- Sc2O2Te (I4/mmm): r2SCAN B/G 2.16, longitudinal sound velocity 5.57 km s⁻¹, v_t 2.98 km s⁻¹, average sound speed v_avg 3.33 km s⁻¹, Θ_D 391 K, minimum lattice thermal conductivity 1.0 W/mK
- Zr6RhGa2 (P-62m): r2SCAN (remark: metallic, and in good metals electrons carry most of the heat) B/G 2.11, longitudinal sound velocity 5.11 km s⁻¹, v_t 2.76 km s⁻¹, average sound speed v_avg 3.08 km s⁻¹, Θ_D 336 K, minimum lattice thermal conductivity 0.79 W/mK
- Mn2Ni3Rh3 (Pmmm): r2SCAN (remark: metallic, and in good metals electrons carry most of the heat) B/G 2.07, longitudinal sound velocity 5.72 km s⁻¹, v_t 3.10 km s⁻¹, average sound speed v_avg 3.46 km s⁻¹, Θ_D 443 K, minimum lattice thermal conductivity 1.2 W/mK
- FeCoP6 (C2/m): r2SCAN (remark: metallic, and in good metals electrons carry most of the heat) B/G 1.26, longitudinal sound velocity 8.33 km s⁻¹, v_t 5.18 km s⁻¹, average sound speed v_avg 5.71 km s⁻¹, Θ_D 697 K, minimum lattice thermal conductivity 1.8 W/mK
- Y3Ag4InS8 (R-3m): r²SCAN+rVV10 B/G 4.67, longitudinal sound velocity 4.25 km s⁻¹, v_t 1.74 km s⁻¹, average sound speed v_avg 1.97 km s⁻¹, Θ_D 213 K, minimum lattice thermal conductivity 0.57 W/mK
- Bi4Te3S3 (R3m): r²SCAN+rVV10 B/G 1.65, longitudinal sound velocity 2.86 km s⁻¹, v_t 1.65 km s⁻¹, average sound speed v_avg 1.83 km s⁻¹, Θ_D 175 K, minimum lattice thermal conductivity 0.35 W/mK
- C4H8AgNO2S (P212121): r²SCAN+rVV10 B/G 2.45, longitudinal sound velocity 3.69 km s⁻¹, v_t 1.90 km s⁻¹, average sound speed v_avg 2.13 km s⁻¹, Θ_D 300 K, minimum lattice thermal conductivity 0.94 W/mK
- TaNi4Rh (F-43m): r2SCAN (remark: metallic, and in good metals electrons carry most of the heat) B/G 1.97, longitudinal sound velocity 5.96 km s⁻¹, v_t 3.28 km s⁻¹, average sound speed v_avg 3.66 km s⁻¹, Θ_D 476 K, minimum lattice thermal conductivity 1.3 W/mK
- LaTiTaO6 (C2): r2SCAN B/G 2.26, longitudinal sound velocity 5.59 km s⁻¹, v_t 2.95 km s⁻¹, average sound speed v_avg 3.29 km s⁻¹, Θ_D 415 K, minimum lattice thermal conductivity 1.1 W/mK
- Zr5Rh (P4/mmm): r2SCAN (remark: metallic, and in good metals electrons carry most of the heat) B/G 2.50, longitudinal sound velocity 4.79 km s⁻¹, v_t 2.44 km s⁻¹, average sound speed v_avg 2.74 km s⁻¹, Θ_D 294 K, minimum lattice thermal conductivity 0.70 W/mK
- TlCuHfS3 (Cmcm): r2SCAN B/G 1.70, longitudinal sound velocity 3.50 km s⁻¹, v_t 2.01 km s⁻¹, average sound speed v_avg 2.23 km s⁻¹, Θ_D 239 K, minimum lattice thermal conductivity 0.54 W/mK
- C7H14ClN10O6Sm (P-1): r²SCAN+rVV10 B/G 2.24, longitudinal sound velocity 4.27 km s⁻¹, v_t 2.26 km s⁻¹, average sound speed v_avg 2.52 km s⁻¹, Θ_D 355 K, minimum lattice thermal conductivity 1.1 W/mK
- CoU2S5 (C2/c): r2SCAN B/G 2.19, longitudinal sound velocity 4.10 km s⁻¹, v_t 2.18 km s⁻¹, average sound speed v_avg 2.44 km s⁻¹, Θ_D 269 K, minimum lattice thermal conductivity 0.64 W/mK
- NbNi4Cu (F-43m): r2SCAN (remark: metallic, and in good metals electrons carry most of the heat) B/G 2.14, longitudinal sound velocity 6.28 km s⁻¹, v_t 3.37 km s⁻¹, average sound speed v_avg 3.76 km s⁻¹, Θ_D 492 K, minimum lattice thermal conductivity 1.4 W/mK
- Y2AgF7 (R-3m): r2SCAN B/G 2.58, longitudinal sound velocity 4.98 km s⁻¹, v_t 2.52 km s⁻¹, average sound speed v_avg 2.82 km s⁻¹, Θ_D 344 K, minimum lattice thermal conductivity 0.93 W/mK
- Nb4Ir5Sb5 (I-4): r2SCAN B/G 2.48, longitudinal sound velocity 4.85 km s⁻¹, v_t 2.48 km s⁻¹, average sound speed v_avg 2.78 km s⁻¹, Θ_D 299 K, minimum lattice thermal conductivity 0.72 W/mK
- Sc5Si3 (I4/mcm): r2SCAN (remark: metallic, and in good metals electrons carry most of the heat) B/G 1.72, longitudinal sound velocity 6.93 km s⁻¹, v_t 3.97 km s⁻¹, average sound speed v_avg 4.41 km s⁻¹, Θ_D 487 K, minimum lattice thermal conductivity 1.1 W/mK
- Sc4SiTe2Se (P2/m): r2SCAN (remark: metallic, and in good metals electrons carry most of the heat) B/G 1.54, longitudinal sound velocity 5.31 km s⁻¹, v_t 3.14 km s⁻¹, average sound speed v_avg 3.47 km s⁻¹, Θ_D 364 K, minimum lattice thermal conductivity 0.80 W/mK
- Sc2CuZn3 (Pmm2): r2SCAN (remark: metallic, and in good metals electrons carry most of the heat) B/G 1.70, longitudinal sound velocity 5.25 km s⁻¹, v_t 3.02 km s⁻¹, average sound speed v_avg 3.35 km s⁻¹, Θ_D 391 K, minimum lattice thermal conductivity 0.96 W/mK
- YPdAu2 (Pmmn): r2SCAN (remark: metallic, and in good metals electrons carry most of the heat) B/G 3.07, longitudinal sound velocity 3.73 km s⁻¹, v_t 1.78 km s⁻¹, average sound speed v_avg 2.00 km s⁻¹, Θ_D 224 K, minimum lattice thermal conductivity 0.57 W/mK
- Mg3Ir4Sn (Pmmm): r2SCAN (remark: metallic, and in good metals electrons carry most of the heat) B/G 1.84, longitudinal sound velocity 4.80 km s⁻¹, v_t 2.70 km s⁻¹, average sound speed v_avg 3.00 km s⁻¹, Θ_D 360 K, minimum lattice thermal conductivity 0.92 W/mK
- ZrTi3Se6 (R-3): r2SCAN B/G 1.35, longitudinal sound velocity 4.61 km s⁻¹, v_t 2.82 km s⁻¹, average sound speed v_avg 3.11 km s⁻¹, Θ_D 331 K, minimum lattice thermal conductivity 0.73 W/mK
- NaZn13 (Fm-3c): r2SCAN (remark: metallic, and in good metals electrons carry most of the heat) B/G 1.39, longitudinal sound velocity 4.86 km s⁻¹, v_t 2.94 km s⁻¹, average sound speed v_avg 3.25 km s⁻¹, Θ_D 387 K, minimum lattice thermal conductivity 0.95 W/mK
- Sc4COS2 (P2/m): r2SCAN (remark: metallic, and in good metals electrons carry most of the heat) B/G 1.41, longitudinal sound velocity 8.20 km s⁻¹, v_t 4.95 km s⁻¹, average sound speed v_avg 5.48 km s⁻¹, Θ_D 666 K, minimum lattice thermal conductivity 1.7 W/mK